Simulation summary

trigonal ZnMg<sub>5</sub>S<sub>2</sub>Te<sub>4</sub> (P3m1), +2.4% equibiaxial strain in (0001), other strain components zero by r2SCAN → frequency of the lowest Γ-point optical mode (negative values denote imaginary frequencies) 26.25 cm⁻¹
D022 Ni<sub>3</sub>V, biaxially strained by +1.5% in the (001) plane by AM05 → frequency of the lowest Γ-point optical mode (negative values denote imaginary frequencies) 223.8 cm⁻¹